Calculated properties

DFT-HSE06 predicts that I-42d CdGeAs2(101) on I-42d AgGaSe2(101), fit 2 (remark: this method missed its lab check) has a conduction-band offset (CdGeAs2 minus AgGaSe2) of -0.56 eV.
r2SCAN+rVV10 with HSE06 band edges predicts that the GeSb2Te4(0001)/AlSb(111)B interface has a conduction-band offset (GeSb2Te4 minus AlSb) of -1.55 eV.
r2SCAN+rVV10 predicts that the AlSb(110)/InAs(110) interface (remark: this method missed its lab check) has a conduction-band offset (AlSb minus InAs) of 1.52 eV. In the lab, the interface of AlSb with InAs shows a conduction band offset of 1.35 eV (AlSb's edge is the higher, 300 K).